At the r2SCAN+rVV10 level, a bromine interstitial (Br_i) in Sn5Te7 (C2/m) shows a volume that one added Br atom takes up of 92.5 Å³ and a change of the cell's net moment with one Br atom added of 0.00 μB.